Computed values

## Tc₆CoGe (Pmm2, orthorhombic)
r2SCAN meta-GGA results
magnetic moment: 0.00 μB/formula unit

## BeZr₂O₂N₂ (P2₁2₁2, orthorhombic)
r2SCAN meta-GGA results
magnetic moment: 0.00 μB/formula unit

## GaAlTe₂ (R3m, rhombohedral)
HSE06+D3 results
magnetic moment: 0.00 μB/formula unit

## LaRu2FeO6 (R3)
DFT (PBEsol) results
remark: another spin order may be lower
magnetic moment: 3.0 μB/formula unit

## CoCrI₄ (Pc, monoclinic)
r2SCAN+U+rVV10 results
remark: the magnetic order is undecided
magnetic moment: 1.00 μB/formula unit

## AgBiW₂O₈ (silver bismuth tungstate) (C2/m, monoclinic)
HSE06 hybrid DFT results
magnetic moment: 0.00 μB/formula unit

## SmNi4As2 (P42/mnm)
r2SCAN meta-GGA results
remark: 4f moments left out
magnetic moment: 0.00 μB/formula unit

## CrCo₆Ga (Fm-3m, cubic)
r2SCAN meta-GGA results
magnetic moment: 5.35 μB/formula unit

## K₃Fe₂O₄Cl (C222, orthorhombic)
DFT (PBE) results
magnetic moment: 0.00 μB/formula unit

## RbAlSiO₄ (P6₃, hexagonal)
r2SCAN+rVV10 results
magnetic moment: 0.00 μB/formula unit

## NaHoO₂ (C2/c, monoclinic)
r2SCAN+rVV10 results
remark: 4f moments left out
magnetic moment: 0.00 μB/formula unit

## ScHO (P2₁/c, monoclinic)
r2SCAN+D4 results
magnetic moment: 0.00 μB/formula unit